Calculated properties

According to DFT-r2SCAN, RbKHF (R3m) has a conduction-band effective mass of 0.56 m0.
At the r²SCAN+rVV10 level, RbAuUSeS$_2$ (Cmcm) shows a conduction-band effective mass of 3.50 m0.